Computed values

crystal & space group & functional & result \\
\hline
orthorhombic TeSeO$_4$ & Pmc2$_1$, no. 26 & r2SCAN+rVV10 & cell volume 171.0 Å³; number of formula units Z 2 \\
Be2SnSiSb4 & I-4 & DFT-r2SCAN & cell volume V (16 atoms) 421.6 Å³ \\
orthorhombic PtNiGeSi & Pmn2$_1$, no. 31 & OFR2 & cell volume V (8 atoms) 113.5 Å³ \\
tetragonal Ga$_3$B$_2$As$_5$ & I-4m2, no. 119 & PET-MAD-S 1.6 (machine-learned potential) & cell volume V 376.1 Å³; number of formula units Z 2; volume per atom 18.80 Å³ \\
monoclinic C$_{14}$H$_{18}$BrF$_2$NO$_3$ & P2$_1$, no. 4 & r2SCAN+rVV10 & unit cell volume 756.6 Å³; number of atoms in the cell 78 \\
monoclinic Fe$_5$Co$_3$Ni$_6$ & Cm, no. 8 & EAM (force field) & unit cell volume 314.1 Å³; number of formula units Z 2 \\
orthorhombic Be$_2$Zn$_2$STe$_3$ & Pmm2, no. 25 & DFT-PBEsol & cell volume 181.1 Å³; number of formula units Z 1; volume per atom 22.63 Å³ \\
TiNb2Ir & P42/mmc & DFT-r2SCAN & unit cell volume 133.0 Å³; number of atoms in the cell 8 \\
tetragonal ZrSn$_2$GeO$_8$ & I-4, no. 82 & MACE-MPA-0 (machine-learned potential) & unit cell volume 270.9 Å³; number of formula units Z 2 \\
monoclinic CoNi$_2$B$_3$ & C2/m, no. 12 & DFT-PBE & unit cell volume (Z = 4) 191.7 Å³ \\
tetragonal Hg$_2$GePbP$_4$ & I-4, no. 82 & DFT-r2SCAN & unit cell volume (Z = 2) 394.5 Å³ \\
trigonal Cd$_3$HgSTe$_3$ & P3m1, no. 156 & PET-OMat-S+D3(BJ) (machine-learned potential) & unit-cell volume 258.4 Å³; number of formula units Z 1 \\
Ba4Al4Si4H3 & P3m1 & DFT-r2SCAN & unit cell volume (Z = 1) 338.0 Å³ \\
monoclinic CdHgZn$_6$Te$_3$Se$_5$ & Cm, no. 8 & DFT-PBEsol & unit cell volume 828.9 Å³; number of formula units Z 2 \\
TaNbSe3 & P21/m & r2SCAN+rVV10 & unit cell volume 201.7 Å³; number of formula units Z 2 \\
KAg11V4O16 & Pbca & LAK & unit cell volume 1971 Å³; number of atoms in the cell 128 \\
orthorhombic La$_2$ZrS$_5$ & Pnma, no. 62 & PBE+D3 & unit cell volume 680.6 Å³; number of atoms in the cell 32 \\
orthorhombic ScGe & Cmcm, no. 63 & r2SCAN+SOC & conventional cell volume (Z = 4) 152.4 Å³; volume per atom 19.05 Å³ \\
cubic HfZrMoPt & F-43m, no. 216 & DFT-r2SCAN & unit-cell volume (Z = 4) 288.6 Å³; volume per atom 18.04 Å³ \\
orthorhombic FrLaMnTe$_3$ & Cmcm, no. 63 & r2SCAN+rVV10 & unit cell volume (Z = 4) 953.3 Å³ \\
tetragonal ScTiSi & P4/nmm, no. 129 & DFT-PBEsol & unit cell volume (6 atoms) 105.6 Å³; volume per atom 17.60 Å³ \\
rhombohedral Li$_2$HgCdI$_6$ & R3, no. 146 & r2SCAN+rVV10 & conventional cell volume (hexagonal axes) 1000 Å³; number of atoms in the cell 30; volume per atom 33.34 Å³ \\
SrPb & Cmcm & DFT-r2SCAN & volume of the unit cell (Z = 4) 292.2 Å³ \\
orthorhombic Lu$_2$Ni$_2$In & Cmmm, no. 65 & DFT-r2SCAN & unit cell volume (10 atoms) 190.3 Å³; volume per atom 19.03 Å³ \\
MnCoNi2 & F-43m & DFT-PBEsol & unit-cell volume 175.1 Å³; number of formula units Z 4; volume per atom 10.94 Å³ \\
tetragonal ordered Hg$_{0.5}$Zn$_{0.5}$F$_2$ & I4$_1$/amd, no. 141 & DFT (LDA) & volume of the conventional unit cell 280.3 Å³; number of atoms in the cell 24 \\
cubic KBaAs & F-43m, no. 216 & CAM-B3LYP & volume of the conventional unit cell (Z = 4) 480.9 Å³ \\
smithsonite (ZnCO3) & R-3c & LAK & unit cell volume (hexagonal axes, Z = 6) 286.2 Å³; volume per atom 9.540 Å³ \\
tetragonal Hf$_3$NbO$_8$ & I-42m, no. 121 & MACE-MPA-0 (machine-learned potential) & volume of the conventional unit cell (24 atoms) 269.0 Å³ \\
diamond-cubic Ge & - & DFT-PBEsol & volume of the conventional unit cell (8 atoms) 187.6 Å³ \\
rhombohedral AgAlS$_2$ & R-3m, no. 166 & DFT-r2SCAN & volume of the conventional unit cell (hexagonal axes) 235.9 Å³; number of formula units Z 3 \\
tetragonal Ba$_2$ZrGeO$_6$ & I4/mmm, no. 139 & DFT-r2SCAN & cell volume V 264.9 Å³; number of formula units Z 2; volume per atom 13.24 Å³ \\